Task: estimate the DFT (PBE) result for WMoN2 (Pmm2).
Answer: cell volume V (4 atoms) 41.18 Å³

Q: What does DFT (PBEsol) give for Mg4ZnSeTe4 (R3m)?
A: The unit cell volume (hexagonal axes) is 922.5 Å³ and the number of atoms in the cell is 30.

Task: estimate the r2SCAN+D3(BJ) result for C<sub>16</sub>H<sub>15</sub> (P-1, triclinic).
Answer: unit cell volume 535.7 Å³ and number of formula units Z 2

Task: estimate the CHGNet 0.3.0 (machine-learned potential) result for MnSb<sub>2</sub> (Pa-3, cubic).
Answer: unit cell volume 268.2 Å³ and number of atoms in the cell 12